First-principles data

Crystal	Space group	Theory	Remark	Result
tetragonal ZrCoAs	P-42m	PBE	-	unit cell volume (Z = 4) 208.0 Å³
La2Cu2O5	Pbam	r2SCAN	-	unit-cell volume (Z = 2) 222.4 Å³
tetragonal Hf4NiAl	I422	r2SCAN	-	cell volume (Z = 2) 226.6 Å³; volume per atom 18.88 Å³
Cd5ZnS2Te4	Cm	PBEsol	-	conventional cell volume 712.9 Å³; number of atoms in the cell 24
2H-WTe2	P63/mmc	r2SCAN+rVV10	-	volume of the unit cell (Z = 2) 155.0 Å³
hexagonal Ga2PCl	P-6m2	rev-vdW-DF2	-	unit cell volume (Z = 2) 227.9 Å³; volume per atom 28.49 Å³
tetragonal PdNiGa2	P4/mmm	r2SCAN	-	conventional cell volume 52.79 Å³; number of formula units Z 1
rhombohedral Pd3Te2	R32	r2SCAN+rVV10	-	unit-cell volume (hexagonal axes, 15 atoms) 316.9 Å³
PdPtNi3	Pm	r2SCAN	-	volume of the unit cell 126.7 Å³; number of atoms in the cell 10; volume per atom 12.67 Å³
cubic Cs2RbCrF6	Fm-3m	r2SCAN	-	unit cell volume 771.0 Å³; number of formula units Z 4
B2 ScCd	Pm-3m	r2SCAN	-	volume of the unit cell 43.66 Å³; number of formula units Z 1; volume per atom 21.83 Å³
tetragonal PdAuCu4Al6	I4/mmm	r2SCAN	-	volume of the conventional unit cell 327.1 Å³; number of atoms in the cell 24; volume per atom 13.63 Å³
rhombohedral CaNiCu2	R3m	AM05	-	unit cell volume (hexagonal axes, Z = 3) 205.8 Å³
orthorhombic W3BS8	Pmc2_1	r2SCAN+rVV10	-	volume of the unit cell (Z = 4) 1028 Å³; volume per atom 21.41 Å³
monoclinic CaYTeSe	Cm	N12	-	unit cell volume 210.9 Å³; number of atoms in the cell 8
tetragonal Cr2OS2	P4/mmm	PBE	-	conventional cell volume (Z = 1) 109.1 Å³
KTl2TaSe4	I-42m	r2SCAN+rVV10	-	cell volume V (Z = 2) 491.4 Å³; volume per atom 30.71 Å³
T′-phase lanthanum copper oxide	-	PET-OMat-S (machine-learned potential)	-	cell volume V (14 atoms) 203.9 Å³
Ag4Au7Ge	P-1	r2SCAN	-	unit cell volume (Z = 1) 216.7 Å³; volume per atom 18.06 Å³
hexagonal potassium metaaluminate	P6_3/mmc	MACE-MPA-0 (machine-learned potential)	-	unit cell volume 92.26 Å³; number of formula units Z 2
V2Cu3Pd3	C222	PBEsol	not the ground state	unit cell volume 207.6 Å³; number of atoms in the cell 16; volume per atom 12.98 Å³
orthorhombic Cs2BiBr5	Pnma	r2SCAN+rVV10	-	cell volume (32 atoms) 1183 Å³
tetragonal NiW	P4/mmm	PBE	-	unit cell volume 26.74 Å³; number of atoms in the cell 2
monoclinic Hg3SeTe2	Cc	Stillinger-Weber (force field)	-	volume of the conventional unit cell 762.0 Å³; number of atoms in the cell 24